Computed values

compound, symmetry, case, theory, remark, result
La2CoMnO6, #14, "(010)-oriented surface, 5.4 Å film", PBEsol, -, density of electronic states g(E) within roughly 0.2 eV on either side of the Fermi level 0.521 states/eV per atom; spin polarization near the Fermi level -84.38 %; maximum spin magnetic moment on a single atom 2.967 μB
Si2CN4(100) with a silver(111) overlayer, -, -, r2SCAN+rVV10, this method failed a lab check: work of separation, separation work 0.90 J m-2
Rb2MnBrCl5, #107, -, HSE06, -, maximum magnitude of the atomic-sphere moment μ(Mn) 3.24 μB
PdSiS4, #12, -, rVV10, -, lowest q = 0 optical phonon frequency ν_opt (minus sign if imaginary) 160.2 1/cm
NbMnNiIr, #47, -, r2SCAN, -, average Bader volume per Nb atom 12.7 Å³; average Bader volume per Mn atom 10.9 Å³; average Bader volume per Ni atom 12.4 Å³; average Bader volume per Ir atom 19.3 Å³
Na6MnSe4, #186, -, r2SCAN+rVV10, -, highest lattice vibrational frequency 255 1/cm; zone-center wavenumber ν_LO of the highest longitudinal mode 255 1/cm; DOS-weighted average phonon frequency ω_av 139 1/cm; Debye temperature from the first moment of the phonon density of states 268 K; widest gap in the phonon density of states 0 1/cm; E_ZPE 25.9 meV atom⁻¹
Bi2OS2, #129, silicon interstitial, "r2SCAN+rVV10, against HSE06's band edges", -, distance of the deepest charge transition level from the closer band edge 0.18 eV
GdPtPO, #129, -, HSE06, -, net magnetization 1.75 μB/atom